Calculated properties

Compound	Space group	Method	Remark	Result
In2AlCu3Y3	Amm2, orthorhombic	DFT-PBEsol	-	unit cell volume 354.3 Å³; number of formula units Z 2
olivine-type cadmium orthogermanate	Pnma, orthorhombic	PBE+D3	-	unit cell volume 391.7 Å³; number of atoms in the cell 28; volume per atom 13.99 Å³
SrNiCuGa	R3m	SCAN	-	unit cell volume (hexagonal axes, 12 atoms) 236.5 Å³; volume per atom 19.71 Å³
B2 nickel monoaluminide	Pm-3m, cubic	DFT-PBEsol	-	unit cell volume 23.55 Å³; number of formula units Z 1
SnVO4	I41md, tetragonal	DFT-PBEsol	-	unit cell volume 262.4 Å³; number of formula units Z 4; volume per atom 10.93 Å³
lawrencite (iron dichloride)	-	rVV10	-	unit cell volume (hexagonal axes) 189.0 Å³; number of formula units Z 3; volume per atom 21.00 Å³
rock salt argentous fluoride	Fm-3m, cubic	DFT-r2SCAN	-	unit cell volume (8 atoms) 119.1 Å³; volume per atom 14.88 Å³
NiRh2Ru7	P3m1, trigonal	HISS	-	unit cell volume 128.8 Å³; number of atoms in the cell 10; volume per atom 12.88 Å³
CrB-type YSi	Cmcm	DFT-PBEsol	-	unit cell volume 168.5 Å³; number of atoms in the cell 8; volume per atom 21.07 Å³
PtPd2CoSe6	R-3, rhombohedral	HISS	-	unit cell volume (hexagonal axes) 577.2 Å³; number of atoms in the cell 30
AlIn2PSb2	I-4m2, tetragonal	PET-MAD-S 1.6 (machine-learned potential)	-	unit cell volume 358.4 Å³; number of formula units Z 2
Ba3ScBi3	Cmce	r2SCAN+rVV10	-	unit cell volume (56 atoms) 2359 Å³; volume per atom 42.13 Å³
MnAl6Sn2	P-62m	DFT-HSE06	doubtful	unit cell volume (Z = 1) 170.5 Å³
elemental selenium	P3121, trigonal	r2SCAN+D3(BJ)	doubtful: it relaxed to a cell whose proportions differ from the given one's by over 8%	unit cell volume 80.75 Å³; number of atoms in the cell 3; volume per atom 26.92 Å³
ScLiTe2	P-3m1, trigonal	MACE-MPA-0 (machine-learned potential)	-	unit cell volume 103.9 Å³; number of formula units Z 1; volume per atom 25.98 Å³
Zr2NiO5	C2/c, monoclinic	r2SCAN+U	-	unit cell volume 331.8 Å³; number of atoms in the cell 32